DFT results

trigonal SbPoBr [#156] | r²SCAN+rVV10 shifted to the HSE06 gap | calculated absorption threshold measured from the band-gap energy 0.47 eV | E_onset (direct absorption, α = 10/μm) 1.75 eV | direct-transition absorption coefficient α(589 nm) 21 per μm | ideal PCE at 0.5 μm absorber thickness (direct transitions only) 16.2 %
GeP2S6 [R3], at 300 K | r²SCAN+rVV10 | v_median of heat carriers along the axis of largest κ 3.0 km/s | median relaxation time τ of the heat carriers in the direction of maximum thermal conductivity 19 ps
rhombohedral NaSc2HfO2N2 [#166] | r²SCAN+rVV10 | shear modulus G 116 GPa | Young's modulus E 281 GPa
tetragonal GaMoSbO6 [#102] | r2SCAN | conduction-band density-of-states effective mass 5.8 m0 | effective conduction band density of states (300 K) 3.5e+20 cm⁻³ | gap to the next-higher conduction band in the same spin channel 0.00 eV | hole mass 6.9 m0 | m*_DOS,h 8.2 m0 | N_v at room temperature 5.9e+20 cm⁻³
monoclinic CaGaF5 [#15] | r2SCAN | pressure derivative of the band gap 69.7 meV/GPa | calculated V(dE_g/dV) -5.72 eV | calculated change in the smallest direct energy gap per unit volumetric strain -5.72 eV | bulk modulus 82.1 GPa
trigonal Rb2AgRhBr6 [#164] | r²SCAN+rVV10 shifted to the HSE06 gap | calculated absorption threshold measured from the band-gap energy 0.19 eV | E_onset (direct absorption, α = 10/μm) 3.05 eV | direct-transition absorption coefficient α(589 nm) 0.00 per μm | ideal PCE at 0.5 μm absorber thickness (direct transitions only) 13.5 %
trigonal NbGaN2 [#156] | PBEsol | Debye temperature from elastic constants 445.6 K
NaCrF4 [P21/c] | r²SCAN+U and HSE06 | ε(0) 5.5